formula  space group  theory  remark  result
CuSbTe2  P3m1, trigonal  DFT (r2SCAN)  -  cell volume V 114.0 Å³; number of atoms in the cell 4
tetragonal Pt2Si  -  DFT-PBE  -  unit-cell volume (6 atoms) 94.80 Å³
Co3Cu4Al  P3m1  DFT-PBEsol  -  unit-cell volume (8 atoms) 91.22 Å³; volume per atom 11.40 Å³
MgCl2  P63mc, hexagonal  r2SCAN+D3(BJ)  -  unit cell volume (Z = 2) 130.8 Å³
In2GeSTe2  P3m1  SOGGA11  doubtful: it relaxed to a cell whose proportions differ from the given one's by over 8%  volume of the conventional unit cell 150.8 Å³; number of formula units Z 1; volume per atom 25.13 Å³
I5Br2Cl  P1  r2SCAN+D4  -  unit cell volume 325.9 Å³; number of atoms in the cell 8
HfSnTe4  I-4, tetragonal  DFT-PBE  -  unit cell volume (Z = 2) 491.0 Å³
Pt2GeSi  P4/nmm, tetragonal  mBEEF  -  cell volume V 118.0 Å³; number of formula units Z 2
MgAg5In2  I4/mmm, tetragonal  DFT (r2SCAN)  -  unit cell volume (Z = 2) 298.4 Å³; volume per atom 18.65 Å³
Zn5Ag  P4/mmm, tetragonal  hybrid DFT (HSE06)  -  cell volume 92.43 Å³; number of atoms in the cell 6
AuGaSe2  R-3m  DFT-PBEsol  -  volume of the conventional unit cell (hexagonal axes) 279.8 Å³; number of formula units Z 3
fluorite-type VH2  -  DFT-PBEsol  -  unit cell volume (Z = 4) 72.21 Å³; volume per atom 6.017 Å³
In4PAs2Sb  Pmm2, orthorhombic  PET-OMat-S (machine-learned potential)  -  cell volume V 243.2 Å³; number of atoms in the cell 8
Cu2Si  P4/nmm, tetragonal  DFT-PBEsol  -  unit cell volume (6 atoms) 74.96 Å³
Ga4Al4P7As  P3m1  DFT-PBEsol  -  unit cell volume (16 atoms) 329.3 Å³; volume per atom 20.58 Å³
VTaC2  P4/mmm, tetragonal  DFT-PBE  -  unit cell volume 41.05 Å³; number of formula units Z 1; volume per atom 10.26 Å³
Cu4Sn2S2Te3Se  P1, triclinic  hybrid DFT (HSE06)  -  unit-cell volume 300.2 Å³; number of formula units Z 1
MnP-type PtGe  -  MACE-MPA-0 (machine-learned potential)  -  volume of the conventional unit cell (Z = 4) 134.2 Å³; volume per atom 16.78 Å³
Ag3In  I4/mmm  DFT (r2SCAN)  -  unit cell volume (Z = 2) 146.9 Å³; volume per atom 18.36 Å³
CaMgPb2P4  Ama2, orthorhombic  DFT (r2SCAN)  -  unit cell volume (Z = 4) 928.7 Å³
Mg6S5Se  P3m1, trigonal  DFT-PBEsol  -  unit-cell volume (12 atoms) 277.2 Å³
ZrGe2N4  I-42d, tetragonal  PET-MAD-S 1.6 (machine-learned potential)  -  unit cell volume 326.9 Å³; number of formula units Z 4; volume per atom 11.68 Å³
Cs2RbAgF6  Fm-3m, cubic  DFT (r2SCAN)  -  unit-cell volume (Z = 4) 827.7 Å³
Zr3Ni  Cmcm, orthorhombic  SevenNet-0 (machine-learned potential)  -  cell volume V 320.7 Å³; number of formula units Z 4